| Crystal | Space group | Theory | Result |
|---|---|---|---|
| CdPbSTe | R3m, no. 160 | PET-OMat-S (machine-learned potential) | unit cell volume (hexagonal axes, 12 atoms) 438.1 Å³; volume per atom 36.51 Å³ |
| Ag2S6SeV3 | Amm2, no. 38 | r2SCAN | unit cell volume 423.8 Å³; number of atoms in the cell 24 |
| V2W | P63/mmc | PBEsol | unit cell volume (Z = 4) 166.2 Å³; volume per atom 13.85 Å³ |
| Cl6Rb2W | Fm-3m, no. 225 | PBEsol | volume of the unit cell (36 atoms) 953.7 Å³ |